Computed values

According to r2SCAN+rVV10, amorphous B$_{45}$H$_{10}$N$_{45}$ (ρ = 3.070 g/cm³) (remark: a learned potential made the glass; the glass is under strong stress; this method failed its lab check; its conductivities tend to be low) has a k$_{AF}$ (T = 300 K) of 2.17 W/(m K) and a coefficient of thermal diffusivity at room temperature of 0.903 mm²/s. At the r2SCAN+rVV10 level, orthorhombic BaSr$_2$As$_6$ (Cmmm, #65) shows a width of the hyperbolic region of 0.25 eV and an average interband contribution to Im(ε) in the 800–2500 nm range of 24.